DFT results

r²SCAN+rVV10 shifted to the HSE06 gap gives PbBrCl (Pnma) a direct optical absorption onset E_onset at 1 μm⁻¹ of 4.55 eV, a calculated absorption onset energy minus bandgap of 0.20 eV, a direct optical absorption onset E_onset at 10 μm⁻¹ of 4.62 eV, an α at 589 nm (direct transitions only) of 0.00 per μm and an ideal PCE at 0.5 μm absorber thickness (direct transitions only) of 0.0 %. r²SCAN+U+rVV10 shifted to the HSE06 gap predicts that Tl3CoCl5 (I4/mcm) has a direct optical absorption onset E_onset at 1 μm⁻¹ of 3.67 eV, a calculated absorption onset energy minus bandgap of 0.11 eV, a direct optical absorption onset E_onset at 10 μm⁻¹ of 5.01 eV, an α at 589 nm (direct transitions only) of 0.00 per μm and an ideal PCE at 0.5 μm absorber thickness (direct transitions only) of 0.6 %.